Compound, Symmetry, System, Theory, Remark, Net magnetic moment [μB per atom]
matlockite-type calcium fluoride bromide, -, -, r2SCAN+rVV10, -, 0.00
Cs₃Re₂NCl₁₀, I4/mmm, -, r2SCAN+rVV10, -, 0.00
Zr₆Nb₂O₁₇, C2, -, DFT (r2SCAN), -, 0.00
Sr₂CoC₄, P1̄, -, DFT (r2SCAN), -, 0.00
Cs₂AgU₃S₈, Cm, -, r2SCAN+rVV10, -, 0.36
CoPt4Ni3, I4/mmm, at 4.5 GPa, TPSS, -, 0.69
ZnInAsTe, R3m, -, r2SCAN+rVV10, -, 0.00
Ga₂TeSe₂, Pmmn, -, HSE06+D3, -, 0.00
Mg₃HfTi₂Ag₆, Cmmm, [100] axis strained uniaxially by +2%, MS-PBEl, -, 0.26
LiBa₂UO₄N, P4/mmm, -, DFT (r2SCAN), -, 0.00
Nb3In6Si, P-421m, -, DFT (r2SCAN), the magnetic order is undecided, 0.01
TaNbO5, Pnma, -, r2SCANh, -, 0.00
C₄H₁₂Cl₂CoN₂₀, P4nc, -, r2SCAN+rVV10, -, 0.00
LiSr3TcO6, R-3c, -, DFT (r2SCAN), -, 0.00
LaGaWO₆, P2₁/m, -, DFT (r2SCAN), -, 0.00
BaMnGe, P4/nmm, -, DFT (r2SCAN), doubtful: it relaxed to a cell whose proportions differ from the given one's by over 8%, 1.37